La8NiAu2 [C2/m] | r²SCAN | imaginary part of the interband dielectric function at 0.5 eV: 101 | imaginary part of the interband dielectric function at 0.75 eV: 66 | imaginary part of the interband dielectric function at 1 eV: 49 | imaginary part of the interband dielectric function at 1.25 eV: 40 | imaginary part of the interband dielectric function at 1.5 eV: 34 | imaginary part of the interband dielectric function at 2 eV: 22
Ba3Pd2Bi7 [Cmmm] | r²SCAN+rVV10 | imaginary part of the interband dielectric function at 3 eV: 9.2 | imaginary part of the interband dielectric function at 5 eV: 6.2
BaCa2YPd [P4/mmm] | r²SCAN | imaginary part of the interband dielectric function at 0.5 eV: 55 | imaginary part of the interband dielectric function at 0.75 eV: 42 | imaginary part of the interband dielectric function at 1 eV: 32 | imaginary part of the interband dielectric function at 1.25 eV: 19 | imaginary part of the interband dielectric function at 1.5 eV: 16 | imaginary part of the interband dielectric function at 2 eV: 11
La5As4Se [C2/m] | r²SCAN+rVV10 | imaginary part of the interband dielectric function at 3 eV: 7.3 | imaginary part of the interband dielectric function at 5 eV: 7.9
Ba2InSbAs [P21/m] | r²SCAN+rVV10 | imaginary part of the interband dielectric function at 0.5 eV: 4.2 | imaginary part of the interband dielectric function at 0.75 eV: 6.7 | imaginary part of the interband dielectric function at 1 eV: 4.5 | imaginary part of the interband dielectric function at 1.25 eV: 5.3 | imaginary part of the interband dielectric function at 1.5 eV: 6.6 | imaginary part of the interband dielectric function at 2 eV: 11
Ba2Ir3As4 [Fmmm] | r²SCAN | imaginary part of the interband dielectric function at 0.5 eV: 5.7 | imaginary part of the interband dielectric function at 0.75 eV: 1.9 | imaginary part of the interband dielectric function at 1 eV: 3.9 | imaginary part of the interband dielectric function at 1.25 eV: 4.0 | imaginary part of the interband dielectric function at 1.5 eV: 4.5 | imaginary part of the interband dielectric function at 2 eV: 12
V4PtGa [Cmc21] | r²SCAN | imaginary part of the interband dielectric function at 0.5 eV: 99 | imaginary part of the interband dielectric function at 0.75 eV: 67 | imaginary part of the interband dielectric function at 1 eV: 59 | imaginary part of the interband dielectric function at 1.25 eV: 42 | imaginary part of the interband dielectric function at 1.5 eV: 34 | imaginary part of the interband dielectric function at 2 eV: 31
TmCoSi2 [Cmcm] | r²SCAN | imaginary part of the interband dielectric function at 3 eV: 12 | imaginary part of the interband dielectric function at 5 eV: 9.5
Hf5Si3 [I4/mcm] | r²SCAN | imaginary part of the interband dielectric function at 0.5 eV: 97 | imaginary part of the interband dielectric function at 0.75 eV: 41 | imaginary part of the interband dielectric function at 1 eV: 25 | imaginary part of the interband dielectric function at 1.25 eV: 22 | imaginary part of the interband dielectric function at 1.5 eV: 16 | imaginary part of the interband dielectric function at 2 eV: 16
ZrPtAl [P-62m] | r²SCAN | imaginary part of the interband dielectric function at 0.5 eV: 60 | imaginary part of the interband dielectric function at 0.75 eV: 37 | imaginary part of the interband dielectric function at 1 eV: 27 | imaginary part of the interband dielectric function at 1.25 eV: 29 | imaginary part of the interband dielectric function at 1.5 eV: 29 | imaginary part of the interband dielectric function at 2 eV: 23
GaAl11 [P6/mmm] | r²SCAN | imaginary part of the interband dielectric function at 0.5 eV: 338 | imaginary part of the interband dielectric function at 0.75 eV: 188 | imaginary part of the interband dielectric function at 1 eV: 103 | imaginary part of the interband dielectric function at 1.25 eV: 54 | imaginary part of the interband dielectric function at 1.5 eV: 30 | imaginary part of the interband dielectric function at 2 eV: 13
Sr2Ir4AlGe3 [P-4m2] | r²SCAN | imaginary part of the interband dielectric function at 3 eV: 11 | imaginary part of the interband dielectric function at 5 eV: 5.5
CaLaRh2In4 [Amm2] | r²SCAN | imaginary part of the interband dielectric function at 0.5 eV: 48 | imaginary part of the interband dielectric function at 0.75 eV: 41 | imaginary part of the interband dielectric function at 1 eV: 29 | imaginary part of the interband dielectric function at 1.25 eV: 26 | imaginary part of the interband dielectric function at 1.5 eV: 17 | imaginary part of the interband dielectric function at 2 eV: 16
ScZrCu10 [Pmmm] | r²SCAN | imaginary part of the interband dielectric function at 3 eV: 12 | imaginary part of the interband dielectric function at 5 eV: 5.9
Sc3Ni4Zn4 [Immm] | r²SCAN | imaginary part of the interband dielectric function at 3 eV: 10 | imaginary part of the interband dielectric function at 5 eV: 5.6
Ba3Lu2O7 [I4/mmm] | r²SCAN | imaginary part of the interband dielectric function at 3 eV: 0.08 | imaginary part of the interband dielectric function at 5 eV: 0.03
Y2NiSi3 [P6/mmm] | r²SCAN | imaginary part of the interband dielectric function at 0.5 eV: 28 | imaginary part of the interband dielectric function at 0.75 eV: 18 | imaginary part of the interband dielectric function at 1 eV: 13 | imaginary part of the interband dielectric function at 1.25 eV: 14 | imaginary part of the interband dielectric function at 1.5 eV: 18 | imaginary part of the interband dielectric function at 2 eV: 18
WMoCo [Fddd] | r²SCAN | imaginary part of the interband dielectric function at 3 eV: 25 | imaginary part of the interband dielectric function at 5 eV: 14
Sc5Sn [Cmmm] | r²SCAN | imaginary part of the interband dielectric function at 0.5 eV: 67 | imaginary part of the interband dielectric function at 0.75 eV: 48 | imaginary part of the interband dielectric function at 1 eV: 31 | imaginary part of the interband dielectric function at 1.25 eV: 21 | imaginary part of the interband dielectric function at 1.5 eV: 17 | imaginary part of the interband dielectric function at 2 eV: 14
Sc4AgAu5 [P4/mmm] | r²SCAN | imaginary part of the interband dielectric function at 3 eV: 9.0 | imaginary part of the interband dielectric function at 5 eV: 8.3
YZr3 [Pmmn] | r²SCAN | imaginary part of the interband dielectric function at 0.5 eV: 65 | imaginary part of the interband dielectric function at 0.75 eV: 46 | imaginary part of the interband dielectric function at 1 eV: 44 | imaginary part of the interband dielectric function at 1.25 eV: 36 | imaginary part of the interband dielectric function at 1.5 eV: 33 | imaginary part of the interband dielectric function at 2 eV: 28
Mg6PtSn2 [Immm] | r²SCAN | imaginary part of the interband dielectric function at 3 eV: 18 | imaginary part of the interband dielectric function at 5 eV: 4.1
Au2InAl [R-3m] | r²SCAN | imaginary part of the interband dielectric function at 0.5 eV: 108 | imaginary part of the interband dielectric function at 0.75 eV: 60 | imaginary part of the interband dielectric function at 1 eV: 38 | imaginary part of the interband dielectric function at 1.25 eV: 29 | imaginary part of the interband dielectric function at 1.5 eV: 31 | imaginary part of the interband dielectric function at 2 eV: 20
Ag4Au4Ga [I4/mmm] | r²SCAN | imaginary part of the interband dielectric function at 0.5 eV: 109 | imaginary part of the interband dielectric function at 0.75 eV: 61 | imaginary part of the interband dielectric function at 1 eV: 33 | imaginary part of the interband dielectric function at 1.25 eV: 19 | imaginary part of the interband dielectric function at 1.5 eV: 11 | imaginary part of the interband dielectric function at 2 eV: 5.3